DFT-r2SCAN predicts that cubic As3Ga4P (P-43m) has a mass-specific isochoric heat capacity at 298 K of 0.342 J/(g K).